compound, space group, case, method, remark, result, experiment
MgNiMoO(PO4)2, Pnma, -, r2SCAN+U, -, hole mass (along b) 1.2 m_e; hole mass (along c) 4.6 m_e, -
SrTiO3 (strontium titanate), P4mm, Nb_Ti, hybrid DFT (HSE06), "By its imaginary polar vibration the perfect crystal would distort at 0 K, and these numbers are for the undistorted form", transition level above valence band (+1/0) 3.36 eV; transition level below conduction band (+1/0) 0.00 eV, -
γ2-Mn5Al8, R3m, -, DFT (r2SCAN), -, highest phonon frequency 421 cm-1; mean phonon frequency 235 cm-1; Debye temperature of the mean phonon frequency 452 K; widest phonon gap 0 cm-1; zero point energy 43.8 meV/atom; isochoric specific heat at 298 K 0.588 J/(g K), -
PbBrI, P21/m, +2% biaxial strain in the (100) plane, rVV10, without LO-TO splitting, highest zone-center phonon frequency 115 cm-1, -
YbLu2Po4, P2/m, -, r2SCAN+rVV10, -, interband ε2 (0.5 eV) 4.6; interband ε2 (0.75 eV) 2.8; interband ε2 (1 eV) 2.1; interband ε2 (1.25 eV) 1.8; interband ε2 (1.5 eV) 2.3; interband ε2 (2 eV) 1.0, -
CaAu8Zn2, C2/m, -, DFT (r2SCAN), -, interband ε2 (0.5 eV) 87; interband ε2 (0.75 eV) 78; interband ε2 (1 eV) 53; interband ε2 (1.25 eV) 35; interband ε2 (1.5 eV) 27; interband ε2 (2 eV) 18, -
OsCl4 (osmium tetrachloride), Cmmm, -, r2SCAN+rVV10, -, rms displacement along one axis at 0 K (Os) 0.034 Å; rms displacement along one axis at 0 K (Cl) 0.058 Å, -
"tetragonal ZnGeAs2(101) covered by tetragonal MgSiAs2(101), fit 3", -, -, hybrid DFT (HSE06), not checked against measurements, valence offset (film less substrate) -0.56 eV; conduction offset (film less substrate) 0.14 eV, -
SnO, Pmn21, -, r2SCAN+rVV10, -, isochoric specific heat at 298 K 0.315 J/(g K), -
Mg5PtZn4, P4/mmm, -, DFT (r2SCAN), -, elastic constant (C11) 72.0 GPa; elastic constant (C12) 71.4 GPa; elastic constant (C13) 55.9 GPa; elastic constant (C33) 89.4 GPa; elastic constant (C44) 58.9 GPa; elastic constant (C66) 59.0 GPa, -
LiZnPO4·H2O, Pna21, -, DFT (r2SCAN), -, density 2.88 g/cm³, "density = 2.86 g/cm³ (zeolite ABW type, powder, 298 K, calculated from X-ray cell, X-ray Rietveld refinement)"
Y2Fe2GaGe2Si, Amm2, -, DFT (r2SCAN), -, largest atomic moment 2.69 μB; magnetisation 0.42 T; size of the spin polarisation at Fermi level 0.00 %; lead of parallel spins over the best other order 6 meV per magnetic atom, -
InSbSe3, C2/m, -, r2SCAN+rVV10, -, net magnetic moment 0.0 μB/atom, -
C16H12N2O3, P-1, -, r2SCAN+rVV10, -, hole mass (at 22° from [11−1]) 3.0 m_e; hole mass (at 17° from [1−11]) 5.9 m_e; hole mass (at 10° from [1−1−1]) 23 m_e, -
CsK2Cu3As2, R-3m, -, r2SCAN+rVV10, -, energy above hull 0.0 meV/atom; cohesive energy 3.04 eV/atom; density 4.53 g/cm³, -
pyrochlore neodymium ruthenate, -, -, PBEsol+U, -, highest polar longitudinal frequency 652 cm-1, -